DFT-r2SCAN gives cubic ZrCu2Zn (#225) a total magnetic moment per formula unit of 0.00 μB.
r²SCAN0 gives orthorhombic Li2BeF4 (#62) a total magnetization per formula unit of 0.00 μ_B.
r²SCAN+D4 predicts that orthorhombic Bi2ZnO4 (#60) has a total moment μ_tot of 0.00 μB per formula unit.
r²SCAN+U+rVV10 gives CsVBr3 (P63/mmc) a net moment per formula unit of 0.00 μB.
r²SCAN+rVV10 gives orthorhombic CaCuIn2 (#63) a net moment of 0.00 μB/formula unit.
DFT-PBEsol predicts that tetragonal MnIr7 (#139) has a magnetic moment of 0.00 μB/formula unit.
DFT-PBEsol gives MgZn2-type YRu2 a net moment of 0.00 μB/formula unit.
DFT-PBE predicts that Na6Be2O5 (P-1) has a net moment per formula unit of 0.00 μB.
DFT-PBE gives triclinic Fe5Ga3O12 (#1) a total spin moment of 0.00 μB/formula unit.
DFT-HSE06 gives Zn4CoMnGe3Te9 (Cm) a net magnetic moment of 0.00 μB per formula unit.
r²SCAN+rVV10 predicts that Ta2Nb4GaAl3 (P21) has a total spin moment of 0.00 μB/formula unit.
DFT-r2SCAN predicts that Rb3Sr2PtO6 (C2/m) has a net moment of 0.00 μB/formula unit.
r²SCAN+U predicts that rhombohedral La15Cu16ScO48 (#146) has a net moment of 0.00 μB/formula unit.
DFT-r2SCAN gives trigonal TiTaN (#156) a magnetic moment of 0.00 μB/formula unit.
DFT-PBE predicts that monoclinic TaMnSi4 (#12) (remark: another spin order may be lower) has a total magnetic moment of 0.65 μB/formula unit.
r²SCAN+D4 gives orthorhombic NbW2B3 (#63) a total moment μ_tot of 0.00 μB per formula unit.
DFT-PBEsol predicts that monoclinic Ru3CoNi4 (#10) (remark: another spin order may be lower) has a magnetic moment of 2.75 μB/formula unit.
DFT-r2SCAN predicts that Li3FeMoO5 (P1) (remark: the magnetic order is undecided) has a total magnetic moment of 1.67 μB/formula unit.
DFT-r2SCAN gives Rb2YMg3F12 (R-3m) a net moment of 1.00 μB/formula unit.
DFT-r2SCAN predicts that monoclinic GdY3Al4O12 (#6) (remark: another spin order may be lower) has a magnetic moment of 7.0 μB/formula unit.
DFT-HSE06 gives cubic LiBa4Bi3O12 (#229) a total magnetic moment of 0.00 μB/formula unit.
DFT-HSE06 gives hexagonal MgWN2 (#194) a total spin moment per formula unit of 0.00 μB.
r²SCAN+rVV10 predicts that tetragonal Nb2S (#129) has a total magnetic moment per formula unit of 0.00 μB.
DFT-r2SCAN predicts that orthorhombic Y4PtTe (#62) has a magnetic moment of 0.00 μB/formula unit.
DFT-PBEsol gives orthorhombic Sr4NiPd (#26) a magnetic moment of 0.00 μB/formula unit.
DFT-r2SCAN gives rhombohedral Y2Ta2Co15 (#166) a total spin moment of 22.82 μB per formula unit.
BLYP predicts that cubic perovskite LaFeO3 (remark: another spin order may be lower) has a total magnetic moment of 3.34 μB per formula unit.
DFT-r2SCAN predicts that tetragonal CuGa3As2Se2 (#115) has a total moment μ_tot of 0.00 μB per formula unit.
DFT-r2SCAN gives cubic BaSnO3 a net magnetic moment of 0.00 μB/formula unit.
DFT-PBE gives hexagonal K3Cu2AuTe3 (#194) a net magnetic moment of 0.00 μB/formula unit.
PBE+U predicts that rhombohedral NaV3S2O14 (#155) has a magnetic moment per formula unit of 0.00 μB.
r²SCAN+U predicts that monoclinic Cu2Be4O5 (#5) has a magnetic moment of 0.00 μB/formula unit.